First-principles data

La<sub>2</sub>Ni<sub>2</sub>In (space group P4/mbm, No. 127) by DFT (r2SCAN) → reflectance at 450 nm 56 %, reflectance at 550 nm 57 %, reflectance at 633 nm 57 %, reflectance at 650 nm 58 %
P2S2Se (space group R-3m) by PET-OMat-S+D3(BJ) (machine-learned potential) (remark: without LO-TO splitting) → highest optical phonon frequency at Γ 385 cm^-1
KFe<sub>4</sub>HC<sub>13</sub>O<sub>13</sub> (space group Cc, No. 9) by r²SCAN+rVV10 → average volume per atom 13.8 Å^3/atom
UCr<sub>2</sub>K<sub>2</sub>S<sub>6</sub> (space group C2/m) by hybrid DFT (HSE06) → computed bandgap energy 1.85 eV
RbInO<sub>2</sub> (space group R3m, No. 160) by DFT (PBEsol) → lowest ω<sub>opt</sub>(Γ) (< 0 if imaginary) 75.34 cm^-1, average high-frequency dielectric constant 4.110, κ<sub>l</sub>,avg (300 K) 7.860 W/m·K, phonon thermal conductivity κ<sub>ph</sub> in the plane normal to c at 300 K 9.419 W/m·K, c-axis component of the lattice thermal conductivity tensor at 300 K 4.743 W/m·K, mean phonon thermal conductivity κ<sub>ph</sub> at 300 K, excluding phonon-isotope scattering 7.919 W/m·K
CsCdRuBr6 (space group C2) by r²SCAN+rVV10 → conduction-band density-of-states effective mass 6.7 m_e, conduction-band effective DOS at 300 K 4.3e+20 cm^-3, energy distance to the next-lowest conduction band with the same spin orientation 0.00 eV, ΔE from CBM to opposite-spin CBM 1.15 eV, hole effective mass 12 m_e, m<sub>dh</sub>* 8.7 m_e
Cs<sub>2</sub>CaCl<sub>4</sub> (space group I4/mmm, No. 139) by DFT-LDA (remark: doubtful: it includes the strain energy of another functional's geometry) → ΔE<sub>f</sub> -2.38 eV per atom
LaNiTeO6 (space group C2), at 600 K by r²SCAN+U → a-axis lattice thermal conductivity of a single 100 nm grain 2.8 W/m·K, κ<sub>L</sub> along b in a single 100 nm grain 2.8 W/m·K, c-axis lattice thermal conductivity of a single 100 nm grain 2.5 W/m·K
Sc4PtGa3 (space group Pmm2) by DFT (r2SCAN) → N(E<sub>F</sub>) including spin-orbit coupling 0.57 per eV per atom
Fe<sub>3</sub>Rh<sub>2</sub>Ir<sub>3</sub> (space group Pmmm, No. 47) by r²SCAN with spin–orbit coupling → orbital contribution to the Rh magnetic moment with spins oriented along the a axis 0.002 μ_B
C<sub>14</sub>H<sub>22</sub>CuN<sub>4</sub> (space group P-1, No. 2), under an applied pressure of 0.5 GPa by PBEsol+SOC (remark: doubtful) → average electron effective mass 4.52 m_e
Sr2Ag4In3Ga (space group P-4m2) by DFT (r2SCAN) → DOS(E<sub>F</sub>) 0.50 per eV per atom
V<sub>3</sub>Cr<sub>3</sub>Ge<sub>2</sub> (space group Ia-3d, No. 230) by DFT (r2SCAN) → compression modulus 136 GPa
La2Ni9Ge (space group Cmmm) by DFT (r2SCAN) → computed bandgap energy 0.00 eV
P-4m2 Si3Ge(210) [diamond structure (310)] on I-42d CdGeAs2(110) by r²SCAN+rVV10 → work of separation W<sub>sep</sub> 1.77 J/m^2, minimum atom–atom distance between film and substrate 2.34 Å, interfacial dipole 0.240 eV
C<sub>12</sub>H<sub>8</sub>O<sub>4</sub>N<sub>2</sub> (space group P-1, No. 2) by r²SCAN+rVV10 → average Bader volume per C atom 8.7 Å^3, average Bader volume per H atom 4.5 Å^3, average Bader volume per O atom 16.6 Å^3, average Bader volume per N atom 14.6 Å^3
La2ScZrO (space group P4/mmm) by DFT (r2SCAN) → magnetic moment per atom 0.00 μB per atom
YSb(100) on top of Ba<sub>2</sub>PbO<sub>4</sub>(001) by r²SCAN+rVV10 → minimum atom–atom distance between film and substrate 2.08 Å, interfacial dipole 1.64 eV
green phase Er211 by r²SCAN+U (remark: 4f levels left out) → energy above the convex hull 0.0 meV/atom, density ρ 8.52 g cm⁻³, M<sub>tot</sub> (excl. 4f) 0.00 μB per formula unit
LuCo (space group P21/m) by MS-B86bl → density of electronic states g(E) within roughly 0.4 eV on either side of the Fermi level 1.057 states/eV per atom
Ag<sub>2</sub>AlBSe<sub>4</sub> (space group I-4, No. 82) by PET-OMAD-S (machine-learned potential) → compression modulus 69 GPa
Ti<sub>2</sub>RhPd<sub>9</sub> (space group P4/mmm, No. 123) by r²SCAN with spin–orbit coupling → orbital contribution to the Rh magnetic moment with spins oriented along the a axis 0.194 μ_B
ScPd6Si2 (space group P-62m) by r²SCAN-L → density of electronic states g(E) within roughly 0.2 eV on either side of the Fermi level 0.232 states/eV per atom
VRhH (space group P4/mmm) by DFT (r2SCAN) → H-site V<sub>zz</sub> -0.21 ×10²¹ V/m², H quadrupolar asymmetry parameter η<sub>Q</sub> 0.00, modulus of the hydrogen nuclear quadrupole coupling e²Qq/h 0.015 MHz, max. NQR freq. (H) 0.011 MHz